Computed values

| formula | functional | work of separation [J/m²] | shortest distance across [Å] | interface dipole [eV] |
|---|---|---|---|---|
| Fm3̄m LiCl(100) on Pm3̄m KMnF₃(100) | r2SCAN+rVV10 | 0.552 | 1.93 | 0.307 |